| Compound | Symmetry | Case | Method | Result | experiment |
|---|---|---|---|---|---|
| Hf6Zr2N | P-3m1 | - | PBEsol, quasi-harmonic to first order, at constant pressure | molar heat capacity Cp at 300 K using the PBEsol functional 214.2 J/(mol K) | - |
| L10 PtZn | P4/mmm | - | PET-OMAD-S (machine-learned potential) | softest optical mode frequency at q = 0 (negative if unstable) 157.2 cm⁻¹; αV/3 (300 K) 12.27 ×10⁻⁶ K⁻¹; overall Grueneisen parameter (T = 300 K) 2.406; Cp(300 K) 49.18 J/(mol K); entropy S at T = 298.15 K 75.64 J/(mol K) | - |
| LuTiH4 | P4/mmm | - | PET-OMAD-S (machine-learned potential) | αV/3 (300 K) 6.995 ×10⁻⁶ K⁻¹; overall Grueneisen parameter (T = 300 K) 1.111; Cp(300 K) 59.868 J/(mol K); entropy S at T = 298.15 K 68.46 J/(mol K) | - |
| KMnO2 | C2/m | - | harmonic phonons (r2SCAN+U+rVV10, with PBEsol+U's Born charges) | upper limit over lower limit of the lowest-frequency gap in the r2SCAN+U phonon spectrum (set to 1 without a gap) 1; phonon zero-point energy EZP from r2SCAN with a Hubbard U correction 58.1 meV/atom; vibrational entropy at 298 K (r2SCAN+U) 86.8 J/(mol K); r2SCAN+U harmonic constant-volume heat capacity at 298 K 80.8 J/(mol K) | - |
| SrCdBi2 | I4/mmm | - | PBEsol, quasi-harmonic to first order, at constant pressure | molar heat capacity Cp at 300 K using the PBEsol functional 101.6 J/(mol K) | - |
| alpha-AlF3 | - | - | PET-OMAD-S (machine-learned potential) | entropy S at T = 298.15 K 70.12 J/(mol K) | standard entropy = 66.44 J/(mol K) (298 K) |
| Zn3HgS4 | P-43m | - | GGA-PBEsol | αV/3 (300 K) 6.211 ×10⁻⁶ K⁻¹; overall Grueneisen parameter (T = 300 K) 0.752; Cp(300 K) 182.96 J/(mol K); entropy S at T = 298.15 K 262.08 J/(mol K) | - |
| SrGa2Sn4 | Amm2 | element: Sr | PET-MAD, harmonic (on a structure that the potential relaxed and DFT didn't) | edge ratio ν_high/ν_low of the lowest-lying vibrational band gap predicted by an ML potential (1 for a gapless spectrum) 1; zero-point energy from a machine-learned potential 22.1 meV/atom; harmonic lattice entropy at 298 K from ML force field phonons 301.0 J/(mol K); harmonic phonon heat capacity at 298 K calculated with a machine-learned potential 168.7 J/(mol K); Sr phonon band center (MLIP) 74 cm⁻¹; one-dimensional root-mean-square displacement of strontium at 298 K (MLIP) 0.149 Å | - |
| InGa2P3 | I-4m2 | - | GGA-PBEsol | softest optical mode frequency at q = 0 (negative if unstable) 73.58 cm⁻¹; αV/3 (300 K) 4.893 ×10⁻⁶ K⁻¹; overall Grueneisen parameter (T = 300 K) 0.675; Cp(300 K) 133.20 J/(mol K); entropy S at T = 298.15 K 170.40 J/(mol K) | - |